Calculated properties

Compound  Space group  Case  Functional  Remark  Result
Au₂RuO₅  No. 74  -  r²SCAN+rVV10  -  density 8.35 g/cm³; energy above competing phases 61 meV/atom; cohesive energy 4.08 eV/atom
amorphous Zr54Cu28Al18  -  -  r2SCAN  a learned potential made the glass  density 6.39 g/cm³
BaSb₂Te₄  No. 43  -  r²SCAN+rVV10  -  theoretical least direct gap 1.24 eV; theoretical band gap with spin-orbit coupling 0.93 eV
Mg₂Pd₃O₈  No. 12  -  HSE06  -  theoretical band gap 2.71 eV
SnHPO₄  No. 14  -  r²SCAN+rVV10  -  field gradient Vzz (Sn) -20.9 ×10²¹ V/m²; field gradient's asymmetry (Sn) 0.09; field gradient Vzz (H) 2.35 ×10²¹ V/m²; field gradient's asymmetry (H) 0.14; quadrupole coupling size (H) 0.163 MHz; highest NQR line (H) 0.128 MHz
Co4MnFe3  Im-3m  -  r2SCAN  -  density of states within about 0.4 eV of the Fermi level 0.230 states/eV per atom; spin polarisation near the Fermi level 26.88 %; highest zone-centre vibration of the computed cell 328.3 cm⁻¹; largest spin moment on one atom 3.358 μB
Sc₂Te  No. 139  (001) in-plane biaxial strain of -1.5%  LDA  -  volume 20.8 Å³/atom
AuInF₅  No. 85  -  rVV10  -  formation energy -1.67 eV/atom
ZrWC₂  No. 166  -  r2SCAN  -  net magnetic moment 0.00 μB/atom
P3̄m1 Ta₂C(0001) grown on Pna2₁ CdP₂(100)  -  -  r²SCAN+rVV10  this method failed a lab check: work of separation  work of separation 2.49 J/m²
tetragonal CaTiO₃ perovskite  -  valence-band holes  r²SCAN + SOC  -  Seebeck coefficient at 300 K (doping 1e+18 per cm³) 736 μV/K; Seebeck coefficient at 300 K (doping 1e+19 per cm³) 538 μV/K; Seebeck coefficient at 300 K (doping 1e+20 per cm³) 341 μV/K; Seebeck coefficient at 300 K (doping 1e+21 per cm³) 154 μV/K
MoPt9Zn2  P4/mmm  -  r2SCAN  -  electrons per atom (filled shells, Mo 4d) 5.1; band centre from the Fermi level (filled shells, Mo 4d) -3.57 eV; electrons per atom (filled shells, Pt 5d) 9.0; band centre from the Fermi level (filled shells, Pt 5d) -3.60 eV; electrons per atom (filled shells, Zn 3d) 10; band centre from the Fermi level (filled shells, Zn 3d) -7.11 eV